DFT results

Sr2Mn4Si3Ge in Amm2 was studied in PET-OMat-S (machine-learned potential), where its formation energy equals -0.33 eV/atom.
Within PBEsol+DMFT, tetragonal Sc$_{2}$RuZn$_{2}$ in I4/mmm is found to have a largest lasting magnetic moment of any d shell in the paramagnetic regime of 0.053 μ_B, a highest instantaneous on-site magnetic moment of the d electrons of 1.436 μ_B and a m*/m$_{band}$ of 1.032.
MgSnTe2 in R-3m was studied in r2SCAN+rVV10, where its Sn 5s projected DOS at the Fermi level (states/eV per Sn atom) equals 0.008, its Sn 5p projected DOS at the Fermi level (states/eV per Sn atom) equals 0.033, its Te 5s projected DOS at the Fermi level (states/eV per Te atom) equals 0.002 and its Te 5p projected DOS at the Fermi level (states/eV per Te atom) equals 0.011.
Within HSE06, cubic TaRuAs in F$\bar{4}$3m is found to have an ε$_{∞}$ of 16.4, a refractive index n of 4.05, a birefringence of 0.000, a below-gap reflectance of 0.365 and an α$_{e}$ of 10.4 Å³ per formula unit.
tetragonal CsSc$_{6}$Fe$_{2}$Os$_{2}$Te$_{2}$ in P4/mmm was studied in r2SCAN (remark: the magnetic order is undecided), where its net spin moment equals 0.00 μ_B/atom.
monoclinic Rb$_{2}$MoI$_{2}$Br$_{4}$ in C2/m was studied in r2SCAN+U+rVV10, where its electron DOS effective mass equals 2.5 m₀, its effective density of states in the conduction band at 300 K equals 9.8e+19 cm⁻³, its spacing of the two lowest conduction bands in the spin channel of the CBM equals 1.29 eV, its effective mass (holes) equals 1.6 m₀, its valence band DOS mass equals 3.6 m₀ and its hole effective density of states (Nv) at 300 K equals 1.7e+20 cm⁻³.
Within r2SCAN with HSE06 band edges, Si on Se's site in Ag2BeSiSe4 in I-4 (remark: further charges may be stable) is found to have a trap level E$_{t}$ − E$_{v}$ (0/-) of 1.31 eV, a trap depth E$_{c}$ − E$_{t}$ (0/-) of 1.13 eV, a trap level E$_{t}$ − E$_{v}$ (-/2-) of 2.41 eV and a trap depth E$_{c}$ − E$_{t}$ (-/2-) of 0.03 eV.
cubic V$_{6}$MnIn in Pm$\bar{3}$ was studied in r2SCAN, where its density of electronic states at ε$_{F}$ equals 0.60 per eV per atom.
InAlWO6 in No. 163 was studied in HSE06, where its computed VBM–CBM gap equals 4.05 eV.
Within r2SCAN, rhombohedral LaPt$_{4}$CuGa$_{2}$ in R$\bar{3}$m is found to have a volume of 17.4 Å³ per atom.
monoclinic Eu$_{3}$Ge$_{2}$As$_{4}$ in P2$_{1}$/c was studied in r2SCAN+rVV10, where its formation energy equals -0.99 eV/atom.
Within r2SCAN with spin–orbit coupling, electrons in the conduction band of γ-PdCl$_{2}$ (remark: The undoped crystal's own electrons and holes change the coefficient by 10 μV/K or more up to 10¹⁹ per cm³ at 900 K, and the second set's often at heavier doping and lower temperature too. Those values hang on the gap, and on giving electrons and holes the same relaxation time. r2SCAN usually makes a gap too narrow. HSE06 gives these bands a gap of 2.08 eV) is found to have a (S²σ/τ)_max at T = 300 K of 7.5 ×10¹⁰ W/(m K² s), a (S²σ/τ)_max at T = 600 K of 20 ×10¹⁰ W/(m K² s) and a (S²σ/τ)_max at T = 900 K of 34 ×10¹⁰ W/(m K² s).
tetragonal BaMg$_{2}$Sb$_{2}$ in I4/mmm (at T = 600 K) was studied in r2SCAN+rVV10, where its heat-carrier mean free path (median) equals 2.8 nm, its median group speed of heat-conducting phonon modes equals 1.9 km s⁻¹ and its thermal-conductivity-weighted median phonon lifetime equals 1.9 ps.
Zr-site Ta complexed with Zr-site Mg in monoclinic ZrO$_{2}$ in P2$_{1}$/c was studied in HSE06, where its trap level E$_{t}$ − E$_{v}$ (-/2-) equals 4.96 eV and its trap depth E$_{c}$ − E$_{t}$ (-/2-) equals 0.24 eV.
rhombohedral AlSiSe in R$\bar{3}$m was studied in rVV10, where its lowest optical phonon frequency at Γ (imaginary shown as negative) equals 54.86 cm^-1, its average κ$_{L}$ at 300 K equals 22.00 W m-1 K-1, its κ$_{L}$ perpendicular to c at 300 K equals 31.72 W m-1 K-1 and its orientation-averaged phonon thermal conductivity at 300 K for isotopically pure material equals 24.25 W m-1 K-1.
Within SevenNet-l3i5 (machine-learned potential), tetragonal Na$_{4}$WO$_{5}$ in I4 is found to have a volume of 13.4 Å³ per atom.